Simulation summary

Q: What does r2SCAN+rVV10 give for AgSe3ThTl (Cmcm, no. 63) (T = 300 K)?
A: The cubic-to-harmonic force ratio in percent at classical thermal displacements is 23, the percent of heat-carrying phonon scattering due to four-phonon processes is 27 and the wave-like tunneling share of κ_L in percent is 17.

Task: estimate the r2SCAN result for AuYbZn (Pnma, no. 62).
Answer: second-order elastic constant C44 31.2 GPa, second-order elastic constant C55 18.3 GPa and second-order elastic constant C66 16.3 GPa

Task: estimate the HSE06 result for Ag2SSnTe2 (P3m1, no. 156).
Answer: calculated band gap E_g 0.00 eV

Q: What does PET-MAD-S 1.6 (machine-learned potential) give for C3HfNbW (P3m1, no. 156)?
A: The single-crystal elastic constant C44 is 202.7 GPa, the Poisson's ratio ν_H in the Hill approximation is 0.255, the polycrystalline longitudinal elastic wave velocity v_l is 6.332 km s⁻¹, the polycrystalline transverse sound velocity is 3.631 km s⁻¹ and the Debye temperature (elastic) is 535.5 K.

Q: What does r2SCAN give for ErZnAsO (P4/nmm) (remark: 4f levels left out)?
A: The slope of E_g versus pressure is 8.2 meV/GPa, the calculated hydrostatic deformation potential of the gap (dE_g/dlnV) is -0.70 eV, the calculated a_V (lowest direct gap) is -0.56 eV and the bulk modulus of elasticity is 85.3 GPa.

Task: estimate the HSE12s result for NaLiTe (F-43m).
Answer: calculated minimum direct energy gap 3.302 eV

Task: estimate the r2SCAN+rVV10 shifted to the HSE06 gap result for Br8KNaNp2 (P-1, no. 2).
Answer: principal refractive index at 589 nm (34° from a) 1.76, index of refraction at 589 nm along a principal axis tilted 43° from b 1.83 and n at 589 nm along the indicatrix axis 23° from the crystallographic c axis 1.89

Task: estimate the r2SCAN+rVV10 result for Cu2ZnNiTe4 (I-42m).
Answer: magnitude of m_s(Ni) with SOC 0.74 μB

Q: What does r2SCAN with HSE06 band edges give for a missing Bi atom (v_Bi) in Bi2In4S9 (P-3c1, no. 165) (at the chemical potential limit most favorable to the defect) (remark: further charges may be stable)?
A: The defect formation energy E^f for a mid-gap Fermi level is 1.13 eV.

Task: estimate the r2SCAN result for B19 MoRh (Pmma, no. 51).
Answer: Mo phonon band center 171 cm-1 and Rh phonon band center 181 cm-1

Task: estimate the PBEsol result for the (0 0 1) face of CCr2PrSi2 (P4/mmm, no. 123).
Answer: γ_surf 1.72 J/m2

Q: What does TPSS give for CrMo2NNi (P4/mmm, no. 123)?
A: The N(E) within ~0.2 eV of E_F is 1.010 states/eV per atom.

Task: estimate the PBEsol result for B6Hf2Si (P6/mmm, no. 191).
Answer: calculated band gap E_g 0.00 eV

Q: What does r2SCAN+rVV10 give for CaSrZn3 (Cmcm, no. 63)?
A: The bulk modulus B is 31 GPa.

Task: estimate the r2SCAN+rVV10 result for Cs3Ta2OCl10 (I4/mmm).
Answer: principal EFG component V_zz at the Ta site -31.9 ×10²¹ V/m², asymmetry parameter of the electric field gradient at Ta 0.70, Ta quadrupolar coupling magnitude 2444 MHz, position of the highest-frequency peak in the tantalum NQR spectrum 497 MHz, principal EFG component V_zz at the O site -0.29 ×10²¹ V/m² and asymmetry parameter of the electric field gradient at O 0.87

Q: What does MACE-MPA-0 (machine-learned potential) give for AsAuO6Sr2 (C2/m, no. 12) (ε_biax = -1.5% in the (010) plane)?
A: The atomic volume is 13.6 Å3/atom.

Task: estimate the r2SCAN+U result for Cu2La2O5 (P42/m, no. 84).
Answer: mean atoms-in-molecules (AIM) basin volume for La 17.6 Å^3, mean atoms-in-molecules (AIM) basin volume for Cu 11.4 Å^3 and mean atoms-in-molecules (AIM) basin volume for O 12.9 Å^3

Task: estimate the r2SCAN+rVV10 result for dysprosium dihydride (111) [Fm-3m] grown on gallium nitride (110) [F-43m].
Answer: shortest interatomic distance across the interface 1.73 Å and interface dipole potential -1.36 eV

Task: estimate the r2SCAN+rVV10 with HSE06 band edges result for a vertical MoxW1−xSe2 (x = 0.75)/MoSTe heterostructure of monolayers (remark: this method failed a lab check: barrier for holes).
Answer: valence band offset of the bottom layer with respect to the top layer 0.691 eV

Task: estimate the r2SCAN result for CsF4H3 (R-3c, no. 167).
Answer: electron effective mass for density of states calculations 0.55 m0, effective density of states in the conduction band at 300 K 1e+19 cm^-3, CB1–CB2 separation 2.09 eV, hole effective mass 9.2 m0, m_h* (DOS) 18 m0 and effective density of states in the valence band at 300 K 2e+21 cm^-3

Q: What does GW (G₀W₀@r2SCAN) give for rhombohedral LaFeO3 (R-3c)?
A: The calculated direct band gap is 3.03 eV, the calculated band gap including spin-orbit coupling is 3.03 eV, the quasiparticle weight at the valence band maximum is 0.70 and the Z_CBM is 0.65.

Task: estimate the r2SCAN+SOC result for electrons in CdCu2O4 (I41/a, no. 88) (remark: The undoped crystal's own electrons and holes change the coefficient by 10 μV/K or more up to 10¹⁹ per cm³ at 600 K and up to 10²⁰ at 900 K, and the second set's often at heavier doping and lower temperature too. Those values hang on the gap, and on giving electrons and holes the same relaxation time. r2SCAN usually makes a gap too narrow. HSE06 gives these bands a gap of 1.76 eV).
Answer: Seebeck coefficient S at T = 300 K and doping concentration 1e+18 cm⁻³ -628 uV/K, Seebeck coefficient S at T = 300 K and doping concentration 1e+19 cm⁻³ -430 uV/K, Seebeck coefficient S at T = 300 K and doping concentration 1e+20 cm⁻³ -233 uV/K and Seebeck coefficient S at T = 300 K and doping concentration 1e+21 cm⁻³ -66 uV/K

Q: What does PBEsol+DMFT at 600 K with a fixed double counting, paramagnetic give for Co2NiV (R-3m, no. 166)?
A: The energy gap from paramagnetic DMFT is 0.0 eV, the m*/m_DFT from DMFT is 1.57, the electronic specific heat coefficient γ per formula unit from dynamical mean-field theory is 15.6 mJ/(mol K²), the maximum root-mean-square z component of the instantaneous local moment in DMFT is 1.88 μB and the largest screened local moment along one axis from paramagnetic DMFT is 0.20 μB.

Q: What does SevenNet-0+D3(BJ) (machine-learned potential) give for lithium nitrate (R-3c, no. 167) (ε_[1-100] = +1.5%, uniaxial)?
A: The elastic strain energy is 0.595 meV per atom and the applied uniaxial stress (σ > 0 for tension) is 1.310 GPa.

Task: estimate the r2SCAN+U result for CeCoLi2O4 (I-42m, no. 121).
Answer: 2p-projected electron count per O site in the occupied bands 5.0 and centroid of the occupied O 2p PDOS (E_VBM = 0) -2.56 eV

Task: estimate the HSE06 result for Pt at an interstitial site (Pt_i) in magnesia (remark: further charges may be stable).
Answer: E_ZPL (electron capture, initial charge +1) 3.83 eV, lattice relaxation energy for electron capture by the +1 charge state 1.48 eV, ⟨ħω⟩ (e⁻ capture, initial q = +1) 65 meV, HR factor S, lower limit (e⁻ capture, charge state +1) 22.7, classical ΔE_b for nonradiative electron capture at charge +1 0.93 eV and peak photon energy emitted if electron capture by the +1 charge state is radiative 2.35 eV

Q: What does r2SCAN give for Na2PdSe2 (Cmc21)?
A: The bulk modulus B is 36 GPa.

Task: estimate the r2SCAN+rVV10 result for nickel germanide (001) [Pnma] grown on ditellurium pentoxide (001) [P21].
Answer: shortest interatomic distance across the interface 1.85 Å and interface dipole potential -1.02 eV

Task: estimate the r2SCAN result for Al3GaMn4 (Pmmm, no. 47).
Answer: product of resistivity and electron mean free path along the least favourable axis 29.6 ×10⁻¹⁶ Ω m²

Q: What does r2SCAN give for BiO13P3Sr4 (P21/m, no. 11)?
A: The mass per unit volume is 4.79 g/cm^3.

Task: estimate the r2SCAN+rVV10 result for CdBe4Te5 (I-4m2) (at 300 K).
Answer: median velocity of phonons carrying heat along the best-conducting direction 1.4 km s⁻¹ and κ-weighted median phonon lifetime for transport along the most conductive direction 28 ps

Task: estimate the r2SCAN+rVV10 result for C7H4BClF3KO (P21/c, no. 14).
Answer: 2p-projected electron count per F site in the occupied bands 5.5 and centroid of the occupied F 2p PDOS (E_VBM = 0) -5.40 eV